First-principles data

half-Heusler PtSbTm; r²SCAN; quadrupole coupling eQV_zz of ¹²¹Sb: 0.00 mm/s